Simulation summary

monoclinic Na<sub>2</sub>Al<sub>2</sub>Sb<sub>3</sub> [P2<sub>1</sub>/c, #14] was studied in r2SCAN+rVV10, where its electron band mass equals 0.37 m_0.
Within r²SCAN, Ti3WMn2 [P4/mmm] is found to have a mean imaginary part of the interband dielectric function from 800 to 2500 nm of 46.